Simulation summary

When Ga3AlN4 (P-43m) (+0.8% uniaxial strain along [001]) is calculated with PBEsol on HSE06 bands + spin-orbit coupling (remark: doubtful), the hole mobility μh at 300 K (averaged over directions) is 59.08 cm²/(V s), the μh along the stress axis at 300 K is 54.43 cm²/(V s) and the 300 K mobility of holes averaged over directions perpendicular to the stress is 61.41 cm²/(V s).